Simulation summary

Calculations on Cs2NbIBr5 (I4mm) with r²SCAN+rVV10 yield an energy above hull of 5 meV/atom, a cohesive energy of 3.43 eV/atom, a density of 4.58 g/cm³ and a formation energy with spin-orbit coupling of -1.513 eV/atom. With r2SCAN, we obtain for KGaSe2O6 (Pnma) an energy above hull of 0.0 meV/atom, a cohesive energy of 3.99 eV/atom and a density of 4.10 g/cm³. Calculations on AgCuPO4 (Pbca) with r2SCAN yield an energy above hull of 6 meV/atom, a cohesive energy of 4.57 eV/atom and a density of 5.24 g/cm³. With r²SCAN+rVV10, we obtain for H2Br4Se2 (P1) an energy above hull of 28 meV/atom, a cohesive energy of 2.15 eV/atom and a density of 3.53 g/cm³. Calculations on ZnK3H5 (I4/mcm) with r2SCAN yield an energy above hull of 0.0 meV/atom, a cohesive energy of 2.06 eV/atom and a density of 2.01 g/cm³. Calculations on HgLiNaO2 (P3m1) with r2SCAN yield an energy above hull of 165 meV/atom, a cohesive energy of 2.94 eV/atom, a density of 6.91 g/cm³ and a formation energy with spin-orbit coupling of -1.181 eV/atom. Calculations on V2Cs4O3S4 (Pnma) with r²SCAN+rVV10 yield an energy above hull of 0.0 meV/atom, a cohesive energy of 4.50 eV/atom and a density of 3.80 g/cm³. Calculations on Al2MgO4 (Cm) with r2SCAN yield an energy above hull of 25 meV/atom, a cohesive energy of 6.12 eV/atom and a density of 3.59 g/cm³. When Al2MgO4 (Fd-3m) is measured, the cohesive energy is 6.101 eV per atom. When Al2MgO4 (spinel, Fd-3m) is measured, the density is 3.59 g/cm³ (ceramic). Calculations on Ca2Cs3H7 (Cmmm) with r²SCAN+rVV10 yield an energy above hull of 16 meV/atom, a cohesive energy of 2.41 eV/atom and a density of 3.20 g/cm³. With r²SCAN+rVV10, we obtain for TiInBa2Se5 (Cmc2_1) an energy above hull of 31 meV/atom, a cohesive energy of 4.48 eV/atom and a density of 5.45 g/cm³. Calculations on PuScLi2O6 (R3) with r²SCAN+U yield an energy above hull of 68 meV/atom and a density of 5.90 g/cm³. With r2SCAN, we obtain for Na4Sc3AlS8 (R-3m) an energy above hull of 31 meV/atom, a cohesive energy of 4.56 eV/atom and a density of 2.70 g/cm³. Calculations on NiPbK2O4 (C2) with r²SCAN+U yield an energy above hull of 97 meV/atom, a density of 5.17 g/cm³ and a formation energy with spin-orbit coupling of -1.295 eV/atom. Calculations on UThO4 (R-3m) with r²SCAN+U yield an energy above hull of 15 meV/atom and a density of 10.41 g/cm³. Calculations on RuRhF6 (P312) with r2SCAN yield an energy above hull of 18 meV/atom, a cohesive energy of 3.95 eV/atom and a density of 5.69 g/cm³. With r²SCAN+rVV10, we obtain for BeTe (R-3m) an energy above hull of 109 meV/atom, a cohesive energy of 3.55 eV/atom, a density of 4.82 g/cm³ and a formation energy with spin-orbit coupling of -0.341 eV/atom. Experimentally, BeTe (F-43m) has a cohesive energy of 661 kJ/mol (heats of formation) and a density of 5.09 g/cm³. With r²SCAN+rVV10, we obtain for GdCsTe4 (P4/nbm) an energy above hull of 0.0 meV/atom, a cohesive energy of 3.64 eV/atom, a density of 5.96 g/cm³ and a formation energy with spin-orbit coupling of -1.121 eV/atom. With r2SCAN, we obtain for Na4OIBr (I4mm) an energy above hull of 7 meV/atom, a cohesive energy of 2.93 eV/atom, a density of 3.25 g/cm³ and a formation energy with spin-orbit coupling of -1.531 eV/atom. Calculations on Ba2NaKI6 (R3) with r²SCAN+rVV10 yield an energy above hull of 75 meV/atom, a cohesive energy of 3.34 eV/atom, a density of 3.84 g/cm³ and a formation energy with spin-orbit coupling of -1.799 eV/atom. Calculations on K2YNb5O15 (Cmmm) with r2SCAN yield an energy above hull of 17 meV/atom, a cohesive energy of 6.48 eV/atom and a density of 4.69 g/cm³. Calculations on ScB3H12 (Fm-3c) with r2SCAN yield an energy above hull of 0.0 meV/atom, a cohesive energy of 3.43 eV/atom and a density of 1.05 g/cm³. With r²SCAN+rVV10, we obtain for Sc2SrSe4 (P2/m) an energy above hull of 44 meV/atom, a cohesive energy of 5.10 eV/atom and a density of 4.37 g/cm³. Calculations on C12H12Br2CdN4O6 (Fdd2) with r²SCAN+rVV10 yield an energy above hull of 473 meV/atom, a cohesive energy of 4.53 eV/atom and a density of 2.25 g/cm³. Calculations on SbAsO4 (P2_1/m) with r²SCAN+rVV10 yield an energy above hull of 30 meV/atom, a cohesive energy of 4.29 eV/atom, a density of 4.94 g/cm³ and a formation energy with spin-orbit coupling of -1.404 eV/atom. Calculations on CaTl3Rb3Cl8 (R-3m) with r²SCAN+rVV10 yield an energy above hull of 42 meV/atom, a cohesive energy of 3.42 eV/atom, a density of 3.77 g/cm³ and a formation energy with spin-orbit coupling of -1.902 eV/atom. Calculations on AgScSeS (R3m) with r2SCAN yield an energy above hull of 16 meV/atom, a cohesive energy of 4.45 eV/atom and a density of 4.90 g/cm³. Calculations on C2H4N4O3S (P2_1/c) with r²SCAN+rVV10 yield an energy above hull of 451 meV/atom, a cohesive energy of 4.18 eV/atom and a density of 1.90 g/cm³. Calculations on CuF2 (C2/m) with r2SCAN yield an energy above hull of 57 meV/atom, a cohesive energy of 3.66 eV/atom and a density of 5.03 g/cm³. Experimentally, CuF2 (P21/c) has a cohesive energy of 3.55 eV per atom (heats of formation) and a density of 4.85 g/cm³. Calculations on GaGeBr (Cmcm) with r²SCAN+rVV10 yield an energy above hull of 0.0 meV/atom, a cohesive energy of 3.29 eV/atom and a density of 4.64 g/cm³. With r²SCAN+rVV10, we obtain for BaNa6I8 (Fm-3m) an energy above hull of 37 meV/atom, a cohesive energy of 2.94 eV/atom, a density of 3.96 g/cm³ and a formation energy with spin-orbit coupling of -1.545 eV/atom. Calculations on SnTiF6 (C2/m) with r2SCAN yield an energy above hull of 45 meV/atom, a cohesive energy of 4.82 eV/atom, a density of 3.33 g/cm³ and a formation energy with spin-orbit coupling of -3.159 eV/atom. With r²SCAN+rVV10, we obtain for La2OSe2 (Cmc2_1) an energy above hull of 47 meV/atom, a cohesive energy of 6.19 eV/atom and a density of 6.00 g/cm³.